Simulation summary

LDA run on 1T-palladium diselenide, [1-100] axis strained uniaxially by -1% finished: density of states within about 0.2 eV of the Fermi energy = 0.404 states/eV per atom, Fermi-surface average of vF = 5.816 10⁵ m/s, E_strained − E_unstrained = 0.568 meV/atom, uniaxial stress (tension positive) = -0.987 GPa
r2SCAN run on TiFeSb in F-43m finished: single-crystal elastic constant C11 = 183 GPa, single-crystal elastic constant C12 = 61.1 GPa, single-crystal elastic constant C44 = 67.5 GPa
r2SCAN run on LiCuS in F-43m, no. 216 finished: K0 = 73 GPa
r²SCAN+rVV10 run on P4132 Nb3Al2C(100) on Pm-3m MgPd(100) finished: ideal work of separation (W_sep) = 4.21 J/m2, smallest cross-interface atomic separation = 2.07 angstrom, work function difference (Nb3Al2C minus MgPd) = -0.44 eV
SevenNet-0 (machine-learned potential) run on WTiMo2S8 in Imm2, no. 44, neutral molybdenum-site vacancy, 24-atom cell, chemical potentials of the pure elements (remark: doubtful: it includes the strain energy of another functional's geometry) finished: defect formation energy = 5.63 eV
PBE+D3 run on Pb4FeSb6S14 in P21/c (remark: D3 may have made this false; in its own antiferromagnetic order) finished: net spin moment = 0.00 μB/atom
r2SCAN run on Fe4Ni15Cu in P4/mmm, no. 123 finished: plasma energy = 6.10 eV, rms Fermi velocity ⟨v_F²⟩^(1/2) = 5.06 ×10⁵ m/s, ρλ = 9.09 ×10⁻¹⁶ Ω m², ωp,min = 5.94 eV, maximum plasma energy ħω_p = 6.18 eV, figure of merit ρλ along the optimal transport axis = 8.24 ×10⁻¹⁶ Ω m²
r2SCAN run on Ba3SrMg in C2/m, no. 12 finished: V/N = 54.8 Å^3/atom